- cesium scandium selenide CsScSe2 [R-3m, rhombohedral]: r2SCAN+rVV10 conventional cell volume (hexagonal axes, 12 atoms) 345.5 Å³
- intermetallic Ti5MoCo4 [P4/mmm, tetragonal]: r²SCAN cell volume (10 atoms) 134.7 Å³
- In3Li2SbO8 [R-3m, rhombohedral]: r²SCAN volume of the conventional unit cell (hexagonal axes) 539.7 Å³, number of formula units Z 3
- radium barium manganese oxide RaBa2Mn2O8 [R-3m, rhombohedral]: r²SCAN volume of the conventional unit cell (hexagonal axes, 39 atoms) 618.1 Å³, volume per atom 15.85 Å³
- magnesium zinc telluride MgZn2Te3 [Cmc21, orthorhombic]: GGA-PBEsol cell volume (Z = 4) 712.3 Å³, volume per atom 29.68 Å³
- Rb2Hg7 [P-3m1]: MACE-MPA-0 (machine-learned potential) conventional cell volume (9 atoms) 309.6 Å³
- BiSbTe3 [R3m, rhombohedral]: PET-OMat-S+D3(BJ) (machine-learned potential) conventional cell volume (hexagonal axes, Z = 3) 493.5 Å³
- tungsten molybdenum carbide WMoC [P3m1, trigonal]: PET-OMat-S (machine-learned potential) unit-cell volume 37.88 Å³, number of atoms in the cell 3
- beryllium cadmium sulfide BeCd3S4 [P-43m, cubic]: PET-OMat-S (machine-learned potential) cell volume V (8 atoms) 181.2 Å³, volume per atom 22.65 Å³
- Sn3Zn3Se4Te2 [C2/m, monoclinic]: SevenNet-0 (machine-learned potential) volume of the unit cell (Z = 2) 621.1 Å³, volume per atom 25.88 Å³
- rhodium nickel aluminum germanide Rh2Ni4AlGe5 [I4/mmm, tetragonal]: r2SCAN+rVV10 unit-cell volume (Z = 2) 306.6 Å³
- intermetallic NiPd2Zn [P4/mmm, tetragonal]: r²SCAN cell volume V 53.48 Å³, number of atoms in the cell 4
- Mg2CaPAs [Cm, monoclinic]: PET-MAD-S 1.6 (machine-learned potential) cell volume V 224.0 Å³, number of formula units Z 2, volume per atom 22.40 Å³
- intermetallic MnAu2Sn3 [P3m1, trigonal]: r²SCAN volume of the conventional unit cell (78 atoms) 1908 Å³
- double perovskite EuBa2SbO6: r²SCAN unit-cell volume 617.2 Å³, number of formula units Z 4
- intermetallic TiPtAl2 [P4/mmm, tetragonal]: GGA-PBEsol unit cell volume (4 atoms) 60.36 Å³
- intermetallic Zr2GaBi [Amm2, orthorhombic]: LDA volume of the conventional unit cell 167.9 Å³, number of atoms in the cell 8, volume per atom 20.99 Å³
- lithium titanium tungsten oxide LiTiWO5 [Amm2, orthorhombic]: CHGNet 0.3.0 (machine-learned potential) unit-cell volume (Z = 4) 387.5 Å³
- Bi4Ba8H2O [I4/mmm, tetragonal]: HSE volume of the conventional unit cell (Z = 2) 1058 Å³
- ZrSi3S8 [P21, monoclinic]: r2SCAN+rVV10 conventional cell volume 1688 Å³, number of formula units Z 6, volume per atom 23.44 Å³
- CuGdSTe [R-3m, rhombohedral]: PET-OMat-S (machine-learned potential) unit cell volume (hexagonal axes) 581.9 Å³, number of formula units Z 6
- BaAu2GaGe [F222]: HSE volume of the unit cell 466.3 Å³, number of atoms in the cell 20, volume per atom 23.32 Å³
- PbSn4S5 [I4/mmm]: r²SCAN cell volume V (20 atoms) 501.3 Å³
- gadolinium iron gallium germanide Gd4FeGa6Ge6 [Im-3m, cubic]: PBE+U cell volume V 651.4 Å³, number of atoms in the cell 34